Calculated properties

Li2MgO2 (P42/nmc)
functional: r²SCAN
unit cell volume (10 atoms): 96.60 Å³

TiNbMo₂ (Fm3̄m)
functional: r2SCAN+rVV10
unit cell volume (16 atoms): 259.3 Å³

Rb₅Mn₂O₈(O₂)₂ (P2₁/m)
functional: r²SCAN
cell volume V: 788.9 Å³
number of formula units Z: 2
volume per atom: 20.76 Å³

beta-Mg₃As₂
functional: r²SCAN
conventional cell volume (5 atoms): 105.9 Å³
volume per atom: 21.18 Å³

Zn2PtGa (F-43m)
functional: SevenNet-0 (machine-learned potential)
conventional cell volume: 244.4 Å³
number of atoms in the cell: 16

Si₂H₇NS (Cc)
functional: r2SCAN+rVV10
cell volume (Z = 4): 523.0 Å³

ScSbSe (I4/mmm)
functional: PBEsol
unit cell volume: 268.7 Å³
number of atoms in the cell: 12

SnGe₅N₈ (Pm)
functional: HSEsol+SOC
unit cell volume (14 atoms): 178.2 Å³
volume per atom: 12.73 Å³

Rb₂Hg₃Se₄ (Ibam)
functional: r2SCAN+rVV10
conventional cell volume: 1090 Å³
number of formula units Z: 4

LiCdBi (F4̄3m)
functional: r2SCAN+rVV10
unit cell volume: 317.2 Å³
number of formula units Z: 4
volume per atom: 26.43 Å³

ScAlAs2 (P3m1)
functional: PBEsol
unit cell volume (4 atoms): 101.6 Å³

wolframite NiWO₄
functional: HSE06
remark: not the ground state
cell volume: 128.4 Å³
number of atoms in the cell: 12

AgAl7 (P4/mmm)
functional: LDA
unit cell volume: 126.8 Å³
number of atoms in the cell: 8

SiSTe (P2/m)
functional: r2SCAN+rVV10
unit cell volume: 138.8 Å³
number of formula units Z: 2

In5GaPSb4As (Cm)
functional: SevenNet-l3i5 (machine-learned potential)
unit cell volume (Z = 2): 777.4 Å³

MgZrF₆ (Fm3̄m)
functional: PBEsol
volume of the conventional unit cell (32 atoms): 507.7 Å³

LiAlC (P63/mmc)
functional: r²SCAN
conventional cell volume: 71.92 Å³
number of formula units Z: 2

Cs₂SrMnI₅Br (I4mm)
functional: MACE-MPA-0 (machine-learned potential)
unit cell volume: 900.2 Å³
number of atoms in the cell: 20

Ti₃Au₄ (I4/mmm)
functional: r²SCAN
remark: doubtful
volume of the unit cell: 235.9 Å³
number of atoms in the cell: 14

Bi₃Rh₃O₁₁ (Pn3̄)
functional: PBEsol
unit cell volume: 797.6 Å³
number of atoms in the cell: 68

HfNbZr₂O₈ (I4̄2m)
functional: PBEsol
cell volume: 261.2 Å³
number of formula units Z: 2

D023 HfAl₃
functional: HSE06+D3
unit cell volume: 259.5 Å³
number of formula units Z: 4

Mg₄ScPS₄ (Cm)
functional: HSE06
unit cell volume (80 atoms): 1434 Å³
volume per atom: 17.92 Å³

BiRuO₃ (R3c)
functional: PBEsol
volume of the conventional unit cell (hexagonal axes): 353.4 Å³
number of atoms in the cell: 30

Co₂Pd₅Ni₅ (C2/m)
functional: SevenNet-0 (machine-learned potential)
cell volume (24 atoms): 311.6 Å³

SrSn₃Se₄ (Pm)
functional: r2SCAN+rVV10
cell volume (Z = 1): 222.8 Å³

LaAgSe (P4/nmm)
functional: r²SCAN
cell volume V (Z = 2): 172.6 Å³

Sr2CoO3Cl (I4mm)
functional: r2SCAN+U
volume of the unit cell: 236.9 Å³
number of atoms in the cell: 14
volume per atom: 16.92 Å³

Co₂FeIn (Immm)
functional: HSE06
unit cell volume (8 atoms): 114.9 Å³

rock-salt YBi
functional: MACE-MPA-0 (machine-learned potential)
cell volume: 256.0 Å³
number of formula units Z: 4
volume per atom: 32.00 Å³

NaBH₃ (P1̄)
functional: r²SCAN
unit cell volume (10 atoms): 93.84 Å³

tetragonal SrTiO3 (I4/mcm)
functional: MACE-MPA-0 (machine-learned potential)
volume of the conventional unit cell: 245.0 Å³
number of atoms in the cell: 20
volume per atom: 12.25 Å³